First-principles data

layered perovskite RuSr₂O₄ was studied in MS1, where its unit cell volume equals 193.2 Å³ and its number of atoms in the cell equals 14. LiInI4O12 (P-1) was studied in rVV10, where its unit cell volume equals 274.8 Å³ and its number of atoms in the cell equals 18. CuMo₃ (Pm3̄n) was studied in r²SCAN+rVV10, where its unit cell volume equals 116.4 Å³ and its number of atoms in the cell equals 8. Rh2ZnIn (P4/mmm) was studied in HISS, where its unit cell volume (4 atoms) equals 58.60 Å³. Within DFT (PBE), Sc2CO (R3m) is found to have a unit cell volume (hexagonal axes, Z = 3) of 182.9 Å³ and a volume per atom of 15.24 Å³. Within DFT (PBE), GaV₉GeSi (Pmm2) is found to have a unit cell volume of 322.1 Å³ and a number of formula units Z of 2. Ni₃Co₃Ru₂ (P4̄m2) was studied in DFT (PBE), where its unit cell volume equals 94.25 Å³ and its number of formula units Z equals 1. PtSb2 (Fm-3m) was studied in HSEsol, where its unit cell volume (Z = 4) equals 277.5 Å³ and its volume per atom equals 23.13 Å³. Within DFT (r2SCAN), SiC (P6̄m2) is found to have a unit cell volume (Z = 6) of 126.5 Å³. Mo was studied in DFT (r2SCAN), where its unit cell volume (2 atoms) equals 31.25 Å³. Rh₄Ru₂Sc₃Zr₃ (I4/mmm) was studied in HISS, where its unit cell volume equals 404.9 Å³ and its number of atoms in the cell equals 24. Within r²SCAN+rVV10, Hf₂FrN₃ (P3̄m1) is found to have a unit cell volume (Z = 1) of 93.36 Å³. AlGa₂P₂As (Cm) was studied in DFT (PBEsol), where its unit cell volume equals 252.5 Å³ and its number of formula units Z equals 2. PtRu (P4/mmm) was studied in optB88-vdW, where its unit cell volume (2 atoms) equals 29.60 Å³ and its volume per atom equals 14.80 Å³. Pd6ZnIn5 (Immm) was studied in DFT (r2SCAN), where its unit cell volume equals 405.4 Å³ and its number of atoms in the cell equals 24. Within r²SCAN+rVV10, c-BN is found to have a unit cell volume (8 atoms) of 47.07 Å³ and a volume per atom of 5.883 Å³. Within DFT (r2SCAN), Zn₄AuCdCa₂ (Pm) is found to have a unit cell volume (8 atoms) of 161.0 Å³. Within DFT (PBEsol), Ba₂F₂ClI (P4mm) is found to have a unit cell volume of 157.0 Å³, a number of formula units Z of 1 and a volume per atom of 26.16 Å³. Within r²SCAN+rVV10, Sn₃Cu₈ (C2/m) is found to have a unit cell volume of 312.4 Å³ and a number of atoms in the cell of 22. Within DFT (r2SCAN), D03 Mg₃Tb is found to have a unit cell volume (16 atoms) of 389.6 Å³. Within r²SCAN-L, PdTi₅ (P4/mmm) is found to have a unit cell volume (Z = 1) of 100.4 Å³. beta″-Al₃Mg was studied in MACE-MPA-0 (machine-learned potential), where its unit cell volume equals 71.19 Å³ and its number of formula units Z equals 1. Ni₄Dy₄Ge₅As₂ (I4/mmm) was studied in DFT (PBE), where its unit cell volume equals 1043 Å³ and its number of formula units Z equals 4. Cd₈Ag₄Rb (I4/mmm) was studied in DFT (r2SCAN), where its unit cell volume (26 atoms) equals 572.5 Å³. Within DFT (LDA), Pd3Ni (C2/c) is found to have a unit cell volume (16 atoms) of 212.8 Å³. Within r²SCAN+U, B8 MnO is found to have a unit cell volume of 43.24 Å³ and a number of atoms in the cell of 4. MoIn (Pm3̄m) was studied in PET-MAD-S 1.6 (machine-learned potential), where its unit cell volume equals 36.01 Å³ and its number of formula units Z equals 1. MgCoPI (Pmm2) was studied in DFT (r2SCAN), where its unit cell volume equals 103.1 Å³ and its number of formula units Z equals 1. Within hybrid DFT (HSE06), SnTiSr₂O₆ (C2/m) is found to have a unit cell volume of 249.8 Å³, a number of atoms in the cell of 20 and a volume per atom of 12.49 Å³. Within PET-OMAD-S (machine-learned potential), Ru₄La₄Si₃Ge (I4mm) is found to have a unit cell volume of 505.7 Å³, a number of atoms in the cell of 24 and a volume per atom of 21.07 Å³. Pt₂FeMo (P4/mmm) was studied in EAM (force field), where its unit cell volume (Z = 1) equals 57.10 Å³. Within r²SCAN+rVV10, SnPb₅S₄Se₂ (P3̄m1) is found to have a unit cell volume (Z = 1) of 321.2 Å³ and a volume per atom of 26.77 Å³.